DFT results

Al<sub>2</sub>MnCaO<sub>6</sub> (space group P2<sub>1</sub>/c) | r2SCAN+U+rVV10 (remark: the magnetic order is undecided) | net magnetic moment per formula unit 0.00 μB
Al<sub>2</sub>Sr<sub>3</sub>As<sub>4</sub> (space group C2/c) | r2SCAN+rVV10 | total magnetic moment per formula unit 0.00 μB
SnInS<sub>3</sub> (space group P-31m) | r2SCAN+rVV10 | total spin moment per formula unit 0.00 μB
FeLi<sub>7</sub>N<sub>4</sub> (space group P2<sub>1</sub>/m) | DFT-r2SCAN | magnetic moment per formula unit 3.0 μB
InTi<sub>2</sub>N MAX phase | DFT-r2SCAN | net magnetic moment per formula unit 0.00 μB
Ti<sub>2</sub>ZrO<sub>3</sub> (space group P-62m) | DFT-r2SCAN | magnetic moment per formula unit 0.00 μB
La7Ir2Te2 (space group Imm2) | DFT-r2SCAN | total spin moment 0.40 μB/formula unit
Ir9O (space group P21/m) | DFT-r2SCAN | total magnetic moment per formula unit 0.00 μB
Cs2SnBiAs (space group Ima2) | DFT-r2SCAN | net moment per formula unit 0.00 μB
Be<sub>2</sub>ZnI<sub>4</sub>Br<sub>2</sub> (space group P-4n2) | r2SCAN+rVV10 | magnetic moment 0.00 μB/formula unit
Nb<sub>3</sub>TeI<sub>7</sub> (space group P3m1) | r2SCAN+rVV10 | magnetic moment per formula unit 0.00 μB
Os<sub>2</sub>Sc (space group P6<sub>3</sub>/mmc) | BLYP | magnetic moment per formula unit 0.00 μB
Rh<sub>2</sub>Si<sub>3</sub>Bi (space group P2<sub>1</sub>/m) | DFT-r2SCAN | total magnetic moment per formula unit 0.00 μB
scheelite-type BaWO4 (space group I41/a) | B3LYP | magnetic moment per formula unit 0.00 μB
TmPt2Sn (space group Fm-3m) | DFT-PBE (remark: 4f moments left out) | total magnetic moment per formula unit 0.00 μB
Ni<sub>4</sub>Pt<sub>4</sub>CoFe (space group P4mm) | r2SCAN+rVV10 (remark: another spin order may be lower) | total magnetic moment 10.14 μB/formula unit
LiSbS<sub>2</sub> (space group Pnma) | DFT-HSE06 | net moment per formula unit 0.00 μB
Ta2NiC (space group P63/mmc) | DFT-r2SCAN | net magnetic moment per formula unit 0.00 μB
orthorhombic MgSiN<sub>2</sub> | r2SCANh | net moment 0.00 μB per formula unit
Al<sub>2</sub>Tl<sub>2</sub>Sb<sub>2</sub>O<sub>7</sub> (space group P-3m1) | DFT-HSE06 | magnetic moment 0.00 μB per formula unit
WVYNaO<sub>6</sub> (space group P2<sub>1</sub>) | r2SCANh | magnetic moment per formula unit 0.00 μB
AcTlS<sub>4</sub> (space group P4/nbm) | DFT-r2SCAN | total spin moment per formula unit 0.00 μB
InBaNaAs<sub>2</sub> (space group C2/m) | DFT-HSE06 | total spin moment per formula unit 0.00 μB
Al<sub>7</sub>O<sub>23</sub>P<sub>5</sub> (space group C2) | DFT-r2SCAN | net moment 0.00 μB per formula unit
SnInMn<sub>2</sub> (space group P4/mmm) | DFT-r2SCAN (remark: not the ground state) | magnetic moment 7.83 μB per formula unit
Bi<sub>2</sub>Pd (space group Pa-3) | DFT-r2SCAN | magnetic moment 0.00 μB per formula unit
SnVSe<sub>4</sub> (space group P2/m) | r2SCAN+D3(BJ) (remark: another spin order may be lower) | total spin moment per formula unit 1.10 μB
Ru<sub>8</sub>V<sub>4</sub>Mg<sub>3</sub>Ge (space group Pm-3m) | DFT-PBEsol | net magnetic moment per formula unit 0.00 μB
EuVNiAs2 (space group I-4m2) | N12 (remark: another spin order may be lower) | magnetic moment 7.82 μB/formula unit
WNa<sub>2</sub>O<sub>4</sub> (space group C2/c) | DFT-PBE | magnetic moment 0.00 μB per formula unit
Ba<sub>2</sub>Sr<sub>3</sub>B<sub>3</sub>O<sub>9</sub>Cl (space group Pnma) | DFT-r2SCAN | net magnetic moment 0.00 μB per formula unit
NiPtCoFe (space group Pmmm) | RPBE | magnetic moment 5.83 μB/formula unit